{"compound": "W4Mo3", "space_group": "C2/m", "method": "r2SCAN", "average volume of tungsten atoms by Bader partitioning [Å^3]": 16.4, "average volume of molybdenum atoms by Bader partitioning [Å^3]": 15.0}
{"compound": "HfWO4", "space_group": "Cmmm", "method": "r2SCAN+U", "average volume of hafnium atoms by Bader partitioning [Å^3]": 10.0, "average volume of tungsten atoms by Bader partitioning [Å^3]": 11.3, "average volume of oxygen atoms by Bader partitioning [Å^3]": 13.0}
{"compound": "Ni5Rh5Ir2", "space_group": "C2/m", "method": "r2SCAN", "average volume of nickel atoms by Bader partitioning [Å^3]": 10.1, "average volume of rhodium atoms by Bader partitioning [Å^3]": 13.9, "average volume of iridium atoms by Bader partitioning [Å^3]": 15.7}
{"compound": "Sc2Hf2C3", "space_group": "C2/m", "method": "r2SCAN", "average volume of scandium atoms by Bader partitioning [Å^3]": 11.2, "average volume of hafnium atoms by Bader partitioning [Å^3]": 15.8, "average volume of carbon atoms by Bader partitioning [Å^3]": 16.0}
{"compound": "ZrCu2P2", "space_group": "Cmcm", "method": "r2SCAN", "average volume of zirconium atoms by Bader partitioning [Å^3]": 12.8, "average volume of copper atoms by Bader partitioning [Å^3]": 11.5, "average volume of phosphorus atoms by Bader partitioning [Å^3]": 17.8}
{"compound": "K2Hg3Ge2Se8", "space_group": "Aea2", "method": "r2SCAN+rVV10", "average volume of potassium atoms by Bader partitioning [Å^3]": 21.2, "average volume of mercury atoms by Bader partitioning [Å^3]": 26.5, "average volume of germanium atoms by Bader partitioning [Å^3]": 15.2, "average volume of selenium atoms by Bader partitioning [Å^3]": 34.3}
{"compound": "Ba4PdAg2", "space_group": "C2/m", "method": "r2SCAN", "average volume of barium atoms by Bader partitioning [Å^3]": 40.2, "average volume of palladium atoms by Bader partitioning [Å^3]": 43.7, "average volume of silver atoms by Bader partitioning [Å^3]": 39.4}
{"compound": "Ca2BiSbO6", "space_group": "R3", "method": "r2SCAN", "average volume of calcium atoms by Bader partitioning [Å^3]": 12.2, "average volume of bismuth atoms by Bader partitioning [Å^3]": 18.2, "average volume of antimony atoms by Bader partitioning [Å^3]": 9.4, "average volume of oxygen atoms by Bader partitioning [Å^3]": 15.0}
{"compound": "C11H15ClN4O2", "space_group": "P-1", "method": "r2SCAN+rVV10", "average volume of carbon atoms by Bader partitioning [Å^3]": 7.8, "average volume of hydrogen atoms by Bader partitioning [Å^3]": 6.1, "average volume of oxygen atoms by Bader partitioning [Å^3]": 15.9, "average volume of nitrogen atoms by Bader partitioning [Å^3]": 11.7, "average volume of chlorine atoms by Bader partitioning [Å^3]": 27.9}
{"compound": "Fe3Rh", "space_group": "Immm", "method": "r2SCAN", "average volume of iron atoms by Bader partitioning [Å^3]": 11.3, "average volume of rhodium atoms by Bader partitioning [Å^3]": 16.4}
{"compound": "Ag3AuF6", "space_group": "P21/c", "method": "r2SCAN", "average volume of silver atoms by Bader partitioning [Å^3]": 18.4, "average volume of gold atoms by Bader partitioning [Å^3]": 16.1, "average volume of fluorine atoms by Bader partitioning [Å^3]": 13.0}
{"compound": "1T-Nb2CS2", "space_group": "P-3m1", "method": "r2SCAN+rVV10", "average volume of niobium atoms by Bader partitioning [Å^3]": 11.4, "average volume of carbon atoms by Bader partitioning [Å^3]": 12.0, "average volume of sulfur atoms by Bader partitioning [Å^3]": 22.8}